Simulation summary

When Cu<sub>2</sub>MgSiSe<sub>4</sub> (Pmn2<sub>1</sub>, no. 31) is calculated with DFT (r2SCAN), the Frohlich parameter (hole) is 0.57 and the Fröhlich coupling constant α<sub>e</sub> is 0.25. We ran DFT (r2SCAN) on chalcopyrite Ga2AsP (I-42d) and found that its Frohlich parameter (hole) is 0.19 and its Fröhlich coupling constant α<sub>e</sub> is 0.086. When Ga3AlO6 (P-1) is calculated with DFT (r2SCAN), the Frohlich parameter (hole) is 5.3 and the Fröhlich coupling constant α<sub>e</sub> is 1.4. We ran DFT (r2SCAN) on magnesium fluoride (MgF<sub>2</sub>) (Pbcn, no. 60) and found that its Frohlich parameter (hole) is 15 and its Fröhlich coupling constant α<sub>e</sub> is 3.4. We ran DFT (r2SCAN) on zinc hexafluorotitanate (ZnTiF<sub>6</sub>) (R-3, no. 148) and found that its Frohlich parameter (hole) is 7.8 and its Fröhlich coupling constant α<sub>e</sub> is 14.